Simulation summary

## c-boron nitride, strained +0.75% in shear between [110] and [001]
DFT (r2SCAN) results
computed energy band gap: 5.0 eV
lab value: unstrained BN (zincblende, F-43m): band gap = 6.4 eV (300 K, indirect)

## Pb3V2NbMg6 (C2/m, no. 12), using the Mg6Ti2NbPb3 cell parameters
DFT (r2SCAN) results
computed energy band gap: 0.0 eV

## SbS (P-3m1), +1% biaxial strain in the (0001) plane
DFT-LDA results
computed energy band gap: 0.0 eV

## C4H10BrNO (P21/c, no. 14)
r2SCAN+rVV10 results
computed energy band gap: 5.4 eV

## AlAu3Sc4 (R-3m, no. 166), at a pressure of 3 GPa
vdW-DF3-opt2 results
computed energy band gap: 0.0 eV

## Zn2MgSe2Te (Cmc21, no. 36)
PBEsol0 results
computed energy band gap: 2.6 eV

## C16H16BClFeO3 (P-1, no. 2)
hybrid DFT (HSE06) results
computed energy band gap: 5.0 eV

## Se2Br (C2/m, no. 12)
r2SCAN+rVV10 results
computed energy band gap: 0.7 eV

## AcMn2PaO8 (I-4)
hybrid DFT (HSE06) results
computed energy band gap: 2.7 eV

## CuCaBa3Si6O17 (Ama2, no. 40)
hybrid DFT (HSE06) results
computed energy band gap: 4.4 eV

## HgGaSe2 (I4/mcm)
GAM results
computed energy band gap: 0.0 eV

## C13H23BrO (P21)
hybrid DFT (HSE06) results
computed energy band gap: 5.5 eV